DFT results

| crystal | symmetry | system | theory | remark | result |
|---|---|---|---|---|---|
| zircon-type HfSiO<sub>4</sub> | - | Si–Al complex (Si<sub>Hf</sub>–Al<sub>Si</sub>) | DFT (r2SCAN) | Al_Si–Si_Hf can rearrange into a lower defect | E<sub>b</sub> (positive if bound) for Al<sub>Si</sub><sup>0</sup> + Si<sub>Hf</sub><sup>0</sup> ⇌ (Al<sub>Si</sub>–Si<sub>Hf</sub>)<sup>0</sup> 0.83 eV; E<sub>b</sub> (positive if bound) for Al<sub>Si</sub><sup>-</sup> + Si<sub>Hf</sub><sup>0</sup> ⇌ (Al<sub>Si</sub>–Si<sub>Hf</sub>)<sup>-</sup> 0.65 eV; E<sub>b</sub> (positive if bound) for Al<sub>Si</sub><sup>-</sup> + Si<sub>Hf</sub><sup>-</sup> ⇌ (Al<sub>Si</sub>–Si<sub>Hf</sub>)<sup>2-</sup> 0.27 eV; E<sub>b</sub> (positive if bound) for Al<sub>Si</sub><sup>-</sup> + Si<sub>Hf</sub><sup>2-</sup> ⇌ (Al<sub>Si</sub>–Si<sub>Hf</sub>)<sup>3-</sup> -0.23 eV |
| orthorhombic Rb<sub>2</sub>AgCl<sub>3</sub> (101) | Pnma | Rb-terminated, with Cl, Cl and Cl beneath, from the bulk band edges | r²SCAN+rVV10 | - | surface electron affinity χ 1.4 eV |
| monoclinic Li<sub>2</sub>ErYSe<sub>4</sub> | P2/m | - | r²SCAN shifted to the HSE06 gap | - | refractive index n at 589 nm for polarisation normal to (100) 2.53; n<sub>b</sub>(589 nm) 2.67; refractive index for 589 nm light polarised parallel to the c-axis 2.67 |
| tetragonal TaW<sub>5</sub>Mo<sub>4</sub> (110) | P4/mmm | 8.9 Å thick layer | r²SCAN+rVV10+SOC | - | E<sub>vac</sub> − E<sub>F</sub> 4.9 eV |